With r2SCAN+U, with HSE06's ε∞, we obtain for corundum-type vanadium sesquioxide a highest zone-centre phonon wavenumber with the longitudinal-optical (LO) correction of 718 1/cm. With r2SCAN+rVV10, we obtain for CrTi2Se6 (space group C2/m) a plasma frequency of 2.40 eV, a root-mean-square Fermi velocity of 4.61 ×10⁵ m/s, a figure of merit ρ$_{0λ}$ of 42.6 ×10⁻¹⁶ Ω m², an ω$_p$,min of 1.28 eV, a plasma frequency along the direction where it is highest of 3.25 eV and a ρ × λ (best axis) of 23.8 ×10⁻¹⁶ Ω m².